Calculated properties

Compound; Symmetry; Case; Method; Remark; Result
MnPd15Sn4; P4/mmm; -; r2SCAN; -; net moment 0.24 μB/atom
Sb3AsS6; Pmc21; -; at 0 K, r²SCAN+rVV10; -; "largest clamped Pockels coefficient r 35.42 pm/V; largest clamped n³r 1296.8 pm/V; clamped n³r over the permittivity along the field in the best direction 14.95 pm/V"
NaZn2(HPO4)(PO4); P-1; mobile electrons; r²SCAN+SOC; -; "highest power factor over relaxation time (300 K) 3.0 ×10¹⁰ W/(m K² s); highest power factor over relaxation time (600 K) 8.3 ×10¹⁰ W/(m K² s); highest power factor over relaxation time (900 K) 15 ×10¹⁰ W/(m K² s)"
Mo2SSe2Te; Pm; -1% biaxial strain in the (001) plane; SevenNet-l3i5+D3(BJ) (machine-learned potential); -; lowest optical phonon at the zone centre (negative if imaginary) 83.93 cm⁻¹
amorphous Ta50Nb30Bi20 oxide; -; -; r²SCAN+rVV10; a learned potential made the glass; density 6.59 g/cm³
Ge2Te3; P-31m; spin-orbit: if heavy; Eliashberg theory (on r²SCAN's linear response, with PBEsol's spin-orbit correction); -; "superconducting temperature by isotropic Eliashberg theory 1.5 K; superconducting temperature by anisotropic Eliashberg theory in r2SCAN, with any correction for spin-orbit coupling 1.7 K; electron-phonon coupling λ 0.61; logarithmic mean energy of the phonons that couple in r2SCAN, with any correction for spin-orbit coupling 8.5 meV; Sommerfeld coefficient γ in r2SCAN, with any correction for spin-orbit coupling 9.88 mJ/(mol K²); London penetration depth without defects in r2SCAN, with any correction for spin-orbit coupling 107 nm"
spinel MnRh2O4; -; -; r²SCAN+U; -; "gap slope with pressure 4.5 meV/GPa; calculated gap slope with log volume -0.85 eV; calculated least direct gap slope with log volume -0.85 eV; log moment slope with log volume 0.16; hydrostatic bulk modulus 189 GPa"
Sr2Ag3Al; Cm; -; r2SCAN; -; "mean Bader charge (Sr) 1.34 e; mean Bader charge (Ag) -0.97 e; mean Bader charge (Al) 0.23 e"
SrYAuTe3; Pnma; -; r²SCAN+rVV10; -; "mean Bader basin volume (Sr) 20.4 Å³; mean Bader basin volume (Y) 16.1 Å³; mean Bader basin volume (Au) 25.8 Å³; mean Bader basin volume (Te) 39.7 Å³"
CsTl2UBr6; P21/c; -; r²SCAN+U; -; "field gradient Vzz (Cs) -6.26 ×10²¹ V/m²; field gradient's asymmetry (Cs) 0.42; quadrupole coupling size (Cs) 0.519 MHz; highest NQR line (Cs) 0.109 MHz; field gradient Vzz (Tl) 3.61 ×10²¹ V/m²; field gradient's asymmetry (Tl) 0.29"
Na4GaIr3S8; R-3m; -; r²SCAN shifted to the HSE06 gap; -; "refractive index at long wavelengths 2.70; electronic permittivity 7.28; refractive index at 589 nm 2.94; birefringence at long wavelengths 0.411; birefringence at 589 nm 0.509; onset of direct absorption at 1 per μm 2.33 eV"
TlAlS2; I4/mcm; -; r2SCAN; -; energy of formation -1.02 eV/atom
CuSeS3; P-1; -; r²SCAN+rVV10; -; energy of formation -0.10 eV/atom
Ca2ZrWO6; P21/c; -; HSE06; -; sizes of the largest moments within atomic spheres (W) 0.88 μB
BiGeSe4; C2/m; -; r²SCAN+rVV10; -; "density 5.59 g/cm³; energy above competing phases 84 meV/atom; cohesive energy 3.15 eV/atom; states at Fermi level 0.09 per eV per atom"
Co4ZnGa3; R-3m; -; PET-OMat-S (machine-learned potential); -; lowest optical phonon at the zone centre (negative if imaginary) 123.9 cm⁻¹